Computed values

compound, space group, case, theory, result
monoclinic Lu15O24Sc, C2, temp. 600 K, r2SCAN meta-GGA, median mean free path Λ of thermal energy carriers 66 nm; median phonon group velocity (heat-carrying modes) 2.6 km/s; τ_median of heat-conducting phonons 19 ps
monoclinic B2Ni3Pt4, C2/m, -, r2SCAN meta-GGA, ρλ along the worst axis 13.6 ×10⁻¹⁶ Ω m²
triclinic CdGa2N2O4Zn3, P1, -0.75% [100] uniaxial strain, PET-MAD-S 1.6 (machine-learned potential), E_strain 0.436 meV/atom; uniaxial stress (tension positive) -1.485 GPa
hexagonal Ir2Mg3RhY3, P-62m, -, r2SCAN meta-GGA, Im ε_inter at ħω = 3 eV 14; Im ε_inter at ħω = 5 eV 5.9